| Compound | Space group | Functional | Result |
|---|---|---|---|
| orthorhombic La2Cu5Ge3 | #72 | r²SCAN | resistivity times mean free path along worst axis 21.9 ×10⁻¹⁶ Ω m² |
| monoclinic CuZn4 | #8 | r²SCAN | resistivity times mean free path along worst axis 14.3 ×10⁻¹⁶ Ω m² |
| FeNi3Al4 | P4/mmm | r²SCAN | resistivity times mean free path along worst axis 13.1 ×10⁻¹⁶ Ω m² |
| RuIr4Ga5 | P4/mmm | r²SCAN | resistivity times mean free path along worst axis 23.6 ×10⁻¹⁶ Ω m² |
| rhombohedral LaMg3Cu8 | #160 | r²SCAN | resistivity times mean free path along worst axis 19.8 ×10⁻¹⁶ Ω m² |
| hexagonal LaCo3Si2 | #191 | r²SCAN | resistivity times mean free path along worst axis 38.6 ×10⁻¹⁶ Ω m² |
| tetragonal SrRh4As3 | #123 | r²SCAN | resistivity times mean free path along worst axis 29.4 ×10⁻¹⁶ Ω m² |
| rhombohedral Ca3Ni7Sn2 | #166 | r²SCAN | resistivity times mean free path along worst axis 42.2 ×10⁻¹⁶ Ω m² |
| tetragonal Ca5RhPd4 | #123 | r²SCAN | resistivity times mean free path along worst axis 23.5 ×10⁻¹⁶ Ω m² |
| orthorhombic Sc2TiCo3 | #65 | r²SCAN | resistivity times mean free path along worst axis 17.8 ×10⁻¹⁶ Ω m²; spin polarisation of current 68 % |
| orthorhombic La4YC10 | #69 | r²SCAN | resistivity times mean free path along worst axis 18.9 ×10⁻¹⁶ Ω m² |
| rhombohedral LaNiCuAl | #160 | r²SCAN | resistivity times mean free path along worst axis 23.8 ×10⁻¹⁶ Ω m² |
| Zr2CoNi | P-1 | r²SCAN | resistivity times mean free path along worst axis 24.5 ×10⁻¹⁶ Ω m² |
| orthorhombic Ta4Mo3Rh | #47 | r²SCAN | resistivity times mean free path along worst axis 12.4 ×10⁻¹⁶ Ω m² |
| triclinic YbCdP2O7 | #2 | r²SCAN | resistivity times mean free path along worst axis 152 ×10⁻¹⁶ Ω m²; spin polarisation of current 36 % |
| tetragonal La2PtAu3Zn4 | #115 | r²SCAN | resistivity times mean free path along worst axis 30.1 ×10⁻¹⁶ Ω m² |
| orthorhombic Sr3La3Au4 | #38 | r²SCAN | resistivity times mean free path along worst axis 52.5 ×10⁻¹⁶ Ω m² |
| hexagonal Sc2MoFe3 | #194 | r²SCAN | resistivity times mean free path along worst axis 23.0 ×10⁻¹⁶ Ω m² |
| BaYSi4 | Pbam | r²SCAN | resistivity times mean free path along worst axis 39.7 ×10⁻¹⁶ Ω m² |
| orthorhombic Y8InAl2 | #71 | r²SCAN | resistivity times mean free path along worst axis 123 ×10⁻¹⁶ Ω m² |
| LaCr2C2 | Fddd | r²SCAN | resistivity times mean free path along worst axis 41.6 ×10⁻¹⁶ Ω m² |
| CuSi | Immm | r²SCAN | resistivity times mean free path along worst axis 13.1 ×10⁻¹⁶ Ω m² |
| Mg2Pd5Zn | Pbam | r²SCAN | resistivity times mean free path along worst axis 22.9 ×10⁻¹⁶ Ω m² |
| monoclinic TlMnNpS4 | #11 | r²SCAN | resistivity times mean free path along worst axis 661 ×10⁻¹⁶ Ω m²; spin polarisation of current 100 % |